Computed values

According to r2SCAN meta-GGA, La2InN (P6_3/mmc) has a shear modulus G of 22 GPa and a tensile modulus of 59 GPa.

At the r2SCAN meta-GGA level, gamma-MoNi3 shows a shear modulus G of 98 GPa and a tensile modulus of 260 GPa.

According to r2SCAN+rVV10, C10H8N2O4Zn (P-1) has a shear modulus G of 7.4 GPa, a tensile modulus of 19.2 GPa, a transverse contraction ratio of 0.29, a density of 1.98 g cm⁻³, a bulk modulus B of 15.1 GPa and an elastic anisotropy (universal index) of 5.3.

According to r2SCAN meta-GGA, HfPt6Sn (P4/mmm) has a shear modulus G of 82 GPa and a tensile modulus of 220 GPa.